* SiP [I4mm]: r²SCAN phonon-limited basal-plane resistivity at 300 K 3.345 uOhm cm, 300 K lattice-scattering resistivity along c 26.76 uOhm cm, λ 0.310, mean free path l$_e$ of conduction electrons at 300 K 24.06 nm
* hexagonal W$_5$TiN$_6$ [P$\bar{6}$m2]: GGA-PBEsol phonon-limited basal-plane resistivity at 300 K 47.92 uOhm cm, 300 K lattice-scattering resistivity along c 191.8 uOhm cm, λ 1.292, mean free path l$_e$ of conduction electrons at 300 K 1.822 nm
* hexagonal CuZnGa [P$\bar{6}$2m]: r²SCAN phonon-limited basal-plane resistivity at 300 K 12.13 uOhm cm, 300 K lattice-scattering resistivity along c 11.11 uOhm cm, λ 0.514, mean free path l$_e$ of conduction electrons at 300 K 11.82 nm
* Nb7W [I4/mmm]: GGA-PBEsol phonon-limited basal-plane resistivity at 300 K 14.65 uOhm cm, 300 K lattice-scattering resistivity along c 18.50 uOhm cm, λ 0.964, mean free path l$_e$ of conduction electrons at 300 K 3.562 nm